{"compound": "TiV8", "space_group": "C2/m", "method": "r2SCAN", "net spin moment [Bohr magnetons per atom]": 0.00}